{"compound": "cesium hexafluorostannate(IV)", "space_group": "Fm-3m", "system": "lattice fixed to that of Cs2GeF6", "method": "PBEsol", "static dielectric constant ε0": 5.7}
{"compound": "La2ZnPtO6", "space_group": "R-3", "method": "r²SCAN", "static dielectric constant ε0": 27.1}
{"compound": "Li2GaBS4", "space_group": "I-4", "system": "lattice fixed to that of Li2ScBS4", "method": "PBEsol", "static dielectric constant ε0": 8.5}
{"compound": "ordered In0.2Al0.8Sb0.4P0.6", "space_group": "Cm", "method": "PBEsol", "remark": "doubtful", "static dielectric constant ε0": 12.8}
{"compound": "BaCdMgTe3", "space_group": "Cmcm", "method": "PBEsol", "remark": "doubtful", "static dielectric constant ε0": 22.7}
{"compound": "AgAlSiS4", "space_group": "I-4", "method": "r²SCAN", "static dielectric constant ε0": 7.3}
{"compound": "ordered Al0.2Ga0.8N", "space_group": "I4/m", "method": "r²SCAN", "static dielectric constant ε0": 41.0}
{"compound": "CsRb2P", "space_group": "Fm-3m", "method": "SG4", "remark": "doubtful", "static dielectric constant ε0": 27.6}
{"compound": "AgMgF4", "space_group": "P21/c", "method": "r²SCAN and HSE06", "static dielectric constant ε0": 6.4}
{"compound": "La4S2TeSeH4", "space_group": "C2/m", "system": "(001) plane strained biaxially by +2.4%", "method": "PBEsol", "static dielectric constant ε0": 16.0}
{"compound": "ordered Ba0.5Sr0.5SeO3", "space_group": "R-3", "system": "uniaxial strain ε = +1.5% along [1-100]", "method": "r²SCAN", "static dielectric constant ε0": 10.5}
{"compound": "Zn2ScSbO6", "space_group": "R3", "method": "r²SCAN", "static dielectric constant ε0": 18.5}